## AuInO2 (space group R-3m, No. 166), temperature: 300, mass of: Au, mass: 63.5
Boltzmann equation in r2SCAN+rVV10, with Au's mass set to 63.5 results
orientation-averaged phonon thermal conductivity at 300 K from the Boltzmann transport equation using r²SCAN and a modified mass for one element: 27.11 W/mK
largest principal value of the r2SCAN BTE lattice thermal conductivity tensor at 300 K with the mass of one element artificially altered: 37.15 W/mK
lattice thermal conductivity along the least conductive direction at 300 K (BTE, r2SCAN, one element's atomic mass modified): 22.10 W/mK
r2SCAN-BTE phonon thermal conductivity anisotropy factor (highest/lowest direction) at 300 K after changing the atomic mass of one element: 1.68
r2SCAN BTE isotope-pure κph at T = 300 K, averaged over directions, with one element assigned a different mass: 27.16 W/mK
mean relative phonon linewidth at 300 K (BTE, r2SCAN, one element's mass changed): 1.05 %

## thoreaulite (SnTa2O6), temperature: 300, mass of: Ta, mass: 92.9
Boltzmann equation in r2SCAN, with Ta's mass set to 92.9 results
orientation-averaged phonon thermal conductivity at 300 K from the Boltzmann transport equation using r²SCAN and a modified mass for one element: 3.23 W/mK
largest principal value of the r2SCAN BTE lattice thermal conductivity tensor at 300 K with the mass of one element artificially altered: 4.24 W/mK
lattice thermal conductivity along the least conductive direction at 300 K (BTE, r2SCAN, one element's atomic mass modified): 2.35 W/mK
r2SCAN-BTE phonon thermal conductivity anisotropy factor (highest/lowest direction) at 300 K after changing the atomic mass of one element: 1.80
r2SCAN BTE isotope-pure κph at T = 300 K, averaged over directions, with one element assigned a different mass: 3.24 W/mK
mean relative phonon linewidth at 300 K (BTE, r2SCAN, one element's mass changed): 3.13 %

## BiIrS (space group P213, No. 198), temperature: 300, mass of: S, mass: 79.0
Boltzmann equation in r2SCAN, with S's mass set to 79 results
orientation-averaged phonon thermal conductivity at 300 K from the Boltzmann transport equation using r²SCAN and a modified mass for one element: 9.47 W/mK
largest principal value of the r2SCAN BTE lattice thermal conductivity tensor at 300 K with the mass of one element artificially altered: 9.47 W/mK
lattice thermal conductivity along the least conductive direction at 300 K (BTE, r2SCAN, one element's atomic mass modified): 9.47 W/mK
r2SCAN-BTE phonon thermal conductivity anisotropy factor (highest/lowest direction) at 300 K after changing the atomic mass of one element: 1.00
r2SCAN BTE isotope-pure κph at T = 300 K, averaged over directions, with one element assigned a different mass: 9.51 W/mK
mean relative phonon linewidth at 300 K (BTE, r2SCAN, one element's mass changed): 0.43 %

## SrSiTeO6 (space group P312, No. 149), temperature: 300, mass of: Sr, mass: 10.0
Boltzmann equation in r2SCAN, with Sr's mass set to 10 results
orientation-averaged phonon thermal conductivity at 300 K from the Boltzmann transport equation using r²SCAN and a modified mass for one element: 17.05 W/mK
largest principal value of the r2SCAN BTE lattice thermal conductivity tensor at 300 K with the mass of one element artificially altered: 21.98 W/mK
lattice thermal conductivity along the least conductive direction at 300 K (BTE, r2SCAN, one element's atomic mass modified): 7.19 W/mK
r2SCAN-BTE phonon thermal conductivity anisotropy factor (highest/lowest direction) at 300 K after changing the atomic mass of one element: 3.06
r2SCAN BTE isotope-pure κph at T = 300 K, averaged over directions, with one element assigned a different mass: 17.39 W/mK
mean relative phonon linewidth at 300 K (BTE, r2SCAN, one element's mass changed): 1.09 %

## LiZnGaGeP2S2 (space group P-421m, No. 113), temperature: 300, mass of: Ga, mass: 115.0
Boltzmann equation in r2SCAN, with Ga's mass set to 115 results
orientation-averaged phonon thermal conductivity at 300 K from the Boltzmann transport equation using r²SCAN and a modified mass for one element: 14.96 W/mK
largest principal value of the r2SCAN BTE lattice thermal conductivity tensor at 300 K with the mass of one element artificially altered: 19.70 W/mK
lattice thermal conductivity along the least conductive direction at 300 K (BTE, r2SCAN, one element's atomic mass modified): 5.48 W/mK
r2SCAN-BTE phonon thermal conductivity anisotropy factor (highest/lowest direction) at 300 K after changing the atomic mass of one element: 3.60
r2SCAN BTE isotope-pure κph at T = 300 K, averaged over directions, with one element assigned a different mass: 15.86 W/mK
mean relative phonon linewidth at 300 K (BTE, r2SCAN, one element's mass changed): 0.74 %